{"compound": "Be2Ge2P3As", "space_group": "C2", "method": "PBEsol", "heat of formation [eV/atom]": -0.2}